DFT results

formula	space group	case	theory	remark	result	experiment
tetragonal RbLiZnS2	#119	-	DFT-r2SCAN	-	E_form -1.3 eV per atom	-
orthorhombic Ba3SrSn2	#72	-	r²SCAN shifted to the HSE06 gap	-	n∞ 3.92; high-frequency dielectric constant ε∞ 15.4; real part of the complex refractive index at 589 nm 3.25; Δn (long-wavelength limit) 0.220; optical birefringence at 589 nm 0.612; E_onset (direct absorption, α = 1/μm) 0.41 eV	-
amorphous Al–Si–O (25 at.% Al, 12.5 at.% Si and 62.5 at.% O)	-	F incorporated on the O site	DFT-HSE06	this method missed its lab check; a learned potential made the glass; HSE06 spreads holes too much in silica; only 2 of 6 sites gave a value	standard deviation of the vertical -1 → 0 trap level above the valence band edge, taken over sites 0.42 eV	-
aravaipaite (Pb3AlF9·H2O)	#2	-	DFT-r2SCAN	-	electron polaron coupling constant α 7.10; hole Fröhlich coupling constant 24.8; mean energy of the longitudinal polar phonons 38 meV	-
monoclinic Sr2InTaO6	#12	H interstitial defect	DFT-HSE06	further charges may be stable	(1-/1+) level relative to the valence band maximum 4.22 eV; (1-/1+) level's depth below the conduction band minimum 1.50 eV	-
full-Heusler Ru2TiSn	-	-	DFT-r2SCAN	-	modulus of rigidity (G) 123 GPa; Young's modulus 312 GPa; Poisson's ratio σ 0.27; D_calc 10 g/cm³; bulk modulus of elasticity 225 GPa; Ranganathan–Ostoja-Starzewski anisotropy index 0.00	-
CaSnO3/SrHf0.5Sn0.5O3 heterojunction, strained to SrHf0.5Sn0.5O3 (001)	-	-	a dielectric-dependent hybrid+SOC	-	hole barrier from CaSnO3 into SrHf0.5Sn0.5O3 0.003 eV; calculated energy gap of CaSnO3 4.466 eV; calculated energy gap of SrHf0.5Sn0.5O3 6.754 eV	-
tetragonal LaMnAuGe2	#119	-	DFT-r2SCAN	-	site-projected magnetic moment of La 0.04 Bohr magnetons; site-projected magnetic moment of Mn 3.92 Bohr magnetons; site-projected magnetic moment of Au 0.04 Bohr magnetons; site-projected magnetic moment of Ge -0.05 Bohr magnetons	-
hexagonal Ti2Ge2N	#186	-	DFT-r2SCAN	-	net spin moment 0.0 Bohr magnetons per atom	-
tetragonal Sn2Si3	#119	Ge incorporated on the Sn sublattice (site 2 of 3), 1 in 12	DFT-HSE06	-	calculated largest spacing between adjacent energy levels near the Fermi level 0.609 eV; calculated energy gap between occupied and unoccupied states 0.609 eV	-
orthorhombic SrHfO3 (001)/rhombohedral CdCN2 (11-20)	-	-	r²SCAN+rVV10	-	work of separation per unit area 1.20 J/m2; minimum interfacial distance 2.07 Å; interface dipole potential 0.664 eV	-
tetragonal La3Ir2B2N3	#139	-	DFT-r2SCAN	-	superconducting gap parameter Δ 0.12 meV; superconducting gap spread 120 %; London magnetic penetration depth 73 nm; coherence length ξ 580 nm; Sommerfeld constant γ including the electron-phonon factor (1 + λ) 8.3 mJ/(K² mol of formula units); total density of states at EF (spin up + spin down) 0.24 per eV per atom	-
monoclinic TlMo3O8	#12	-	r²SCAN+U	-	Tl 6s orbital occupancy per atom 1.9; mean energy of the filled thallium 6s states measured from the valence band edge -3.46 eV; Tl 6p orbital occupancy per atom 0.4; mean energy of the filled thallium 6p states measured from the valence band edge -4.02 eV; Mo 4d orbital occupancy per atom 3.6; mean energy of the filled molybdenum 4d states measured from the valence band edge -4.52 eV	-
orthorhombic Y3Fe2Si3	#63	-	DFT-r2SCAN	-	E_form -0.6 eV per atom	-
orthorhombic HfTiTe4	#74	(110) face, 5.5 Å film	DFT-HSE06	doubtful: it includes the strain energy of another functional's geometry	E_surf 0.3 J/m2	-
hexagonal TaAu2	#194	-	optPBE-vdW	-	volume per atom 18 Å^3/atom	-
SrCu4Si2	I4/mcm	-	DFT-r2SCAN	-	Vzz(Sr) 11.8 ×10²¹ V/m²; EFG asymmetry parameter η at the Sr site 0.00; magnitude of the Sr quadrupole coupling constant 86.7 MHz; highest Sr NQR frequency 14.5 MHz; Vzz(Cu) -2.46 ×10²¹ V/m²; EFG asymmetry parameter η at the Cu site 0.06	-
Cd3Zn2TeSe4	Imm2	-	r²SCAN+rVV10	-	calculated band gap 0.8 eV	-
Ga8Al7PbAs16	Fmm2	(100) surface	DFT-r2SCAN	-	E_surf 0.7 J/m2	-
CrSnSe3	P21/m	-	r²SCAN+rVV10	-	average Bader volume of Cr 11.1 Å^3; average Bader volume of Sn 19.6 Å^3; average Bader volume of Se 28.8 Å^3	-
InP	-	on the r2SCAN+rVV10 structure	r²SCAN+rVV10 with independent particles and HSE06's gap	-	high-frequency dielectric constant ε∞ 9.13	electronic permittivity 9.52 (cubic)
rhombohedral Ac6NpO12	#148	-	DFT-r2SCAN	-	spacing between the uppermost valence band and the next one of like spin 0.31 eV; energy distance to the opposite-spin VBM 0.33 eV	-
tetragonal PuSb	#123	-	r²SCAN+rVV10	-	magnitude of the Pu spin magnetic moment with spin-orbit coupling 5.05 Bohr magnetons	-
NaNpTiO6	P-31c	-	r²SCAN shifted to the HSE06 gap+SOC	-	n∞ 2.16; high-frequency dielectric constant ε∞ 4.65; real part of the complex refractive index at 589 nm 2.26; Δn (long-wavelength limit) 0.327; optical birefringence at 589 nm 0.385; νd 12	-
Cu3V1.5As0.5O8	#2	random alloy	DFT-r2SCAN	-	alloy formation energy relative to the end members 0.9 meV atom⁻¹; regular-solution interaction parameter 0.033 eV per shared site; net spin moment ms 0.00 Bohr magnetons per atom; D_calc 4.63 g/cm³; excess volume relative to Vegard's law 0.0 %	-
rhombohedral CaSc3(BO3)4	#155	-	DFT-r2SCAN	-	Sc 3d orbital occupancy per atom 1.1; scandium 3d band centre (filled states only, Fermi level at zero) -3.07 eV; B 2p orbital occupancy per atom 1.0; boron 2p band centre (filled states only, Fermi level at zero) -4.24 eV; O 2p orbital occupancy per atom 4.9; oxygen 2p band centre (filled states only, Fermi level at zero) -2.58 eV	-
cubic Cu3NbSe4 (110)/tetragonal AlInP2 (112) [zincblende (110)]	-	-	r²SCAN+rVV10	-	minimum interfacial distance 2.20 Å	-
SrTaAsO6	P312	at 600 K	DFT-r2SCAN	-	size of cubic forces relative to harmonic forces in per cent for classical thermal motion 18; four-phonon share of heat-carrying phonon scattering in per cent 11; Wigner coherence term as a percentage of total κL 14	-
orthorhombic Mg3MoN4	#31	+0.75% biaxial strain in the (010) plane	DFT-HSE06	-	calculated lowest direct band-gap energy E_dir 4.421 eV; strain-induced change in total energy 0.833 meV atom⁻¹; mean in-plane stress (negative in compression) 1.528 GPa	-
monoclinic TiGeTe6	#12	-	r²SCAN+SOC	The undoped crystal's own electrons and holes change the coefficient by 10 μV/K or more up to 10¹⁹ per cm³ at 600 K and up to 10²⁰ at 900 K, and the second set's often at heavier doping and lower temperature too. Those values, of which some even have their sign reversed, hang on the gap, and on giving electrons and holes the same relaxation time. r2SCAN usually makes a gap too narrow. HSE06 gives these bands a gap of 0.48 eV	300 K undoped thermopower along the axis of third-highest σ -425 uV/K; 600 K undoped thermopower along the axis of third-highest σ -251 uV/K; 900 K undoped thermopower along the axis of third-highest σ -158 uV/K	-
I-42d ZnSnP2(110) on F-43m GaP(110)	-	-	r²SCAN+rVV10	-	work of separation per unit interface area 2.00 J/m2; minimum distance across the interface 2.33 Å; interface dipole energy -0.05 eV	-
AgZn3InS5	P1	Al on Zn's site, site 1a at 0.5 0.94 0.79	DFT-HSE06	further charges may be stable	(0/1+) level relative to the valence band maximum 2.37 eV; donor ionization energy (0/1+) 0.03 eV	-